| crystal | space group | case | measured | functional | remark | result |
|---|---|---|---|---|---|---|
| Ga₅P₂As₂Sb | R3m, No. 160 | - | - | DFT-r2SCAN | doubtful | lattice thermal conductivity along the c axis at 300 K 14.37 W/(m K) |
| Rb₂SrV₄O₁₂ | P4/nbm, No. 125 | - | - | DFT-r2SCAN | - | elastic constant (C11) 78.5 GPa; elastic constant (C12) 33.9 GPa; elastic constant (C13) 26.9 GPa; elastic constant (C33) 69.6 GPa; elastic constant (C44) 22.7 GPa; elastic constant (C66) 24.4 GPa |
| UAsS | I4/mmm, No. 139 | - | UAsS (P4/nmm): ordered moment = 1.14 μB (for U, neutron diffraction) | SOGGA | - | density of states within about 0.4 eV of the Fermi level 1.693 states/eV per atom; spin polarisation near the Fermi level 67.61 %; largest spin moment on one atom 1.963 μB |
| CsUO₃F | P2₁/m, No. 11 | - | - | DFT-r2SCAN | - | highest phonon frequency 888 cm-1; highest longitudinal phonon frequency at gamma 888 cm-1; mean phonon frequency 269 cm-1; Debye temperature of the mean phonon frequency 516 K; widest phonon gap 154 cm-1; zero point energy 50.0 meV/atom |
| Ba₃Ga₄Ge₂ | C2/m, No. 12 | - | - | DFT-r2SCAN | - | field gradient Vzz (Ge) -5.98 ×10²¹ V/m²; field gradient's asymmetry (Ge) 0.23; quadrupole coupling size (Ge) 28.4 MHz; highest NQR line (Ge) 4.70 MHz |
| La₂MgAl₇ | P4̄m2, No. 115 | - | - | DFT-r2SCAN | - | shear modulus 33.3 GPa; Young's modulus 85.9 GPa; Poisson ratio 0.29; density 3.73 g/cm³; hydrostatic bulk modulus 68.0 GPa; universal anisotropy index 0.31 |
| C₂₀H₂₄N₂ | P1̄, No. 2 | - | - | r²SCAN+rVV10 | - | field gradient Vzz (N) -8.84 ×10²¹ V/m²; field gradient's asymmetry (N) 0.26; quadrupole coupling size (N) 4.37 MHz; highest NQR line (N) 3.56 MHz |
| SrMgAu4Zn2 | R-3m | - | - | DFT-r2SCAN | - | elastic constant (C11) 126 GPa; elastic constant (C12) 67.3 GPa; elastic constant (C13) 48.8 GPa; elastic constant (C33) 80.5 GPa; elastic constant (C44) 22.0 GPa; elastic constant (C14) -15.7 GPa |
| CsTbZnTeSe2 | Cmcm | - | - | r²SCAN+rVV10 | - | volume 32.9 Å³ per atom |
| Li₂ZnGeO₄ (lithium zinc germanate) | Pc, No. 7 | - | - | DFT-r2SCAN | - | largest shear thickness coupling k2 10.3 %; largest clamped film e31f 0.75 C/m²; largest harvesting figure 8.2 GPa |
| BaRu₂Ge₂B | P4/mmm, No. 123 | - | - | DFT-r2SCAN | - | quadrupole coupling size (Ru) 41.7 MHz; highest NQR line (Ru) 11.3 MHz; field gradient Vzz (Ge) 0.99 ×10²¹ V/m²; field gradient's asymmetry (Ge) 0.00; quadrupole coupling size (Ge) 4.67 MHz; highest NQR line (Ge) 0.778 MHz |
| Fe₇CoN₂ | Fm3̄m, No. 225 | - | - | DFT-r2SCAN | - | density 7.33 g/cm³ |
| CsBe₂SbCl₈ | R3̄, No. 148 | - | - | DFT-HSE06 | - | computed least direct gap 4.33 eV; computed band gap with spin-orbit coupling 3.91 eV; computed least direct gap with spin-orbit coupling 4.01 eV |
| K₄GeSe₄ | P4̄3n, No. 218 | Br-for-Se substitution, 24i site, fractional coordinates 0.1, 0.35, 0.61, growth regime where this defect forms most readily | - | r²SCAN+rVV10 with HSE06 band edges | - | formation energy with Fermi level in mid gap 1.35 eV |
| SrPd₅As₂ | Immm, No. 71 | - | - | DFT-r2SCAN | - | bulk modulus 110 GPa |
| Y₂Zn₃Ga₄Al | P4̄m2, No. 115 | - | - | DFT-r2SCAN | - | nearest neighbours (Zn–Ga) 2.38 Å; nearest neighbours (Ga–Al) 2.56 Å; nearest neighbours (Y–Zn) 3.13 Å |
| orthorhombic Bi₂SiO₅ (100) on monoclinic BiO₂ (100) | - | - | - | r²SCAN+rVV10 | - | shortest distance across 2.21 Å |
| Li₃Ca₂PaSe₆ | C2/m, No. 12 | - | - | DFT-r2SCAN | - | volume 23.7 Å³ per atom |
| Cu₂In₂SeSTe₂ | C2, No. 5 | - | - | MACE-MPA-0+D3(BJ) (machine-learned potential) | - | shear modulus (Hill average) 17.10 GPa; Young's modulus (Hill average) 46.44 GPa; Poisson's ratio (Hill average) 0.358; longitudinal speed of sound in a polycrystal 3.671 km/s; transverse speed of sound in a polycrystal 1.728 km/s; elastic Debye temperature 194.9 K |
| Li₄PbGeO₆ | C2, No. 5 | - | - | r²SCAN with spin–orbit coupling | - | valence spin splitting 20 meV; conduction spin splitting 0.00 meV |
| SrPtCuZn | R3m, No. 160 | - | - | optB88-vdW | - | volume 21.9 Å³ per atom |
| BaIn₂ | Imma, No. 74 | - | - | DFT-r2SCAN | - | highest phonon energy 17 meV |
| (100) DyIr₂Si₂ surface | I4/mmm, No. 139 | 4.0 Å thin film | - | DFT-PBEsol | doubtful | spin polarisation near the Fermi level -67.85 % |
| Al₂SiTe | I4̄2d, No. 122 | - | - | DFT-HSE06 | - | complexity factor of the holes in HSE06 0.8; hole mass in HSE06, in the lightest direction 0.46 mₑ; hole mass in HSE06, in the heaviest direction 0.63 mₑ; least vertical distance from the holes' band to the next, near its edge, in HSE06 0.08 eV; assured complexity factor of the holes in HSE06 0.8; assured density-of-states mass of the holes in HSE06 0.44 mₑ |